Computed values

formula	space group	functional	remark	result
Pb5Ge2Sn3	Imm2	DFT (PBEsol)	-	volume of the conventional unit cell 707.4 Å³; number of formula units Z 2
CaSnO2	P4mm	MACE-MPA-0 (machine-learned potential)	-	unit cell volume 76.31 Å³; number of atoms in the cell 4
Na2BiSbS4	P21/m	r2SCAN meta-GGA	-	conventional cell volume (Z = 2) 379.8 Å³
Na2BiSbSe4	P2/m	MACE-MPA-0 (machine-learned potential)	-	unit cell volume (8 atoms) 217.4 Å³
NaCl-type TlI	-	HSEsol	-	cell volume 333.4 Å³; number of atoms in the cell 8
AcC6	P6/mmm	r2SCAN meta-GGA	-	conventional cell volume (Z = 1) 83.37 Å³
rock-salt HfC	Fm-3m	PET-OMat-S (machine-learned potential)	-	unit-cell volume (8 atoms) 100.2 Å³
C6H6Ga2F2O4	P-1	r2SCAN+D4	-	cell volume (20 atoms) 208.4 Å³; volume per atom 10.42 Å³
PrV2O6(IO3)	Pbcm	r2SCAN meta-GGA	-	unit-cell volume 744.1 Å³; number of atoms in the cell 52
TaW10Mo3As	P4/nmm	r2SCAN meta-GGA	-	unit cell volume (Z = 2) 479.7 Å³
PbAsTe	P-3m1	vdW-DF3-opt2	-	cell volume 181.5 Å³; number of atoms in the cell 6; volume per atom 30.25 Å³
1T-PdS2	P-3m1	DFT-LDA	doubtful: it relaxed to a cell whose proportions differ from the given one's by over 8%	volume of the conventional unit cell (Z = 1) 47.74 Å³
Ba2CaF6	Fm-3m	HSE06 hybrid DFT	-	unit cell volume (36 atoms) 602.3 Å³; volume per atom 16.73 Å³
BeCd3S4	I-42m	r2SCAN meta-GGA	-	cell volume V (Z = 2) 353.7 Å³
Rh2IrIn3	Immm	r2SCAN meta-GGA	-	unit-cell volume 397.4 Å³; number of formula units Z 4
Zr5Ga2C3	R-3m	HSE06 hybrid DFT	-	unit cell volume (hexagonal axes) 484.2 Å³; number of formula units Z 3
Ge3C	Pmn21	PET-OMAD-S (machine-learned potential)	-	cell volume V (Z = 2) 134.3 Å³
TiNbC2	R-3m	DFT (PBE)	-	unit cell volume (hexagonal axes, 12 atoms) 128.8 Å³
TbNi2B2	C2/c	DFT (PBE)	-	volume of the unit cell (20 atoms) 243.8 Å³
Ti2W2C3	Imm2	r2SCAN+D3(BJ)-ATM+SOC	-	cell volume V 157.5 Å³; number of formula units Z 2
Li5B2	R-3m	r2SCAN+rVV10	-	volume of the conventional unit cell (hexagonal axes) 321.5 Å³; number of atoms in the cell 21
VCl2F	Fddd	r2SCAN meta-GGA	-	cell volume (Z = 16) 1404 Å³
Zr2CrMnFe2	Cmcm	r2SCAN meta-GGA	doubtful	cell volume V 371.5 Å³; number of atoms in the cell 24
InAlNSb	R3m	PBE+D3(BJ)	-	unit cell volume (hexagonal axes) 258.3 Å³; number of formula units Z 3